Q: What does LDA give for Ni5TlP [P4/mmm]?
A: The volume of the conventional unit cell is 83.85 Å³, the number of formula units Z is 1 and the volume per atom is 11.98 Å³.

Q: What does r²SCAN give for CuMgSb [I-4c2, tetragonal]?
A: The unit cell volume (48 atoms) is 943.2 Å³.

Q: What does PBEsol give for ordered InP0.5Sb0.5 [P3m1, trigonal]?
A: The cell volume V is 119.0 Å³, the number of atoms in the cell is 4 and the volume per atom is 29.74 Å³.

Task: estimate the r²SCAN result for NiScF6 [R-3, rhombohedral].
Answer: unit cell volume (hexagonal axes) 310.8 Å³ and number of formula units Z 3

Q: What does r²SCAN give for matlockite-type LaOCl?
A: The unit cell volume (Z = 2) is 117.8 Å³.

Task: estimate the MACE-MPA-0 (machine-learned potential) result for ordered Mg0.375Zn0.625O [P3m1, trigonal].
Answer: cell volume V 196.9 Å³, number of atoms in the cell 16 and volume per atom 12.30 Å³

Q: What does r²SCAN give for rhombohedral AlLaO3?
A: The unit cell volume (hexagonal axes, Z = 6) is 327.3 Å³ and the volume per atom is 10.91 Å³.

Q: What does LDA give for K3Mo10O30 [C2/m]?
A: The unit cell volume is 1146 Å³ and the number of formula units Z is 2.

Q: What does PBE give for VHgAgO4 [C2, monoclinic]?
A: The unit-cell volume is 420.8 Å³ and the number of formula units Z is 4.

Task: estimate the r²SCAN result for Cu9Ni2Au [P4/mmm].
Answer: unit-cell volume 142.8 Å³ and number of formula units Z 1

Task: estimate the PBE result for VMnO4 [P-1, triclinic].
Answer: conventional cell volume 122.9 Å³, number of atoms in the cell 12 and volume per atom 10.24 Å³

Q: What does r2SCAN+U give for UNaI4Cl2 [C2, monoclinic]?
A: The conventional cell volume (Z = 2) is 641.8 Å³.